Sr3Ti2PbO9 (#123) by MACE-MPA-0 (machine-learned potential) → cell volume 201.6 Å³, number of formula units Z 1, volume per atom 13.44 Å³
AgBr (Cmcm) by r2SCAN+rVV10 → cell volume (8 atoms) 190.0 Å³, volume per atom 23.75 Å³